{"formula": "CdMgS2", "sg": "R-3m", "xc": "r2SCAN", "hull distance [meV per atom]": 60, "energy of cohesion [eV atom⁻¹]": 3.36, "mass density [g/cm³]": 4.38}
{"formula": "BiIMnSe2", "sg": "C2/m", "xc": "r²SCAN+rVV10", "hull distance [meV per atom]": 4, "energy of cohesion [eV atom⁻¹]": 3.24, "mass density [g/cm³]": 6.66, "SOC-corrected formation energy [eV atom⁻¹]": -0.611}
{"formula": "C14H16CdN10O8", "sg": "P-1", "xc": "r²SCAN+rVV10", "hull distance [meV per atom]": 206, "energy of cohesion [eV atom⁻¹]": 4.81, "mass density [g/cm³]": 2.01}
{"formula": "InSbTe3", "sg": "R3m", "xc": "r²SCAN+rVV10", "hull distance [meV per atom]": 15, "energy of cohesion [eV atom⁻¹]": 2.85, "mass density [g/cm³]": 6.40, "SOC-corrected formation energy [eV atom⁻¹]": -0.254}